First-principles data

Sc7SnS5 [Cmcm]; r²SCAN; conventional cell volume 995.3 Å³; number of atoms in the cell 52; volume per atom 19.14 Å³
NaBr [Pm-3m]; PET-MAD-S 1.6 (machine-learned potential); unit-cell volume 50.08 Å³; number of atoms in the cell 2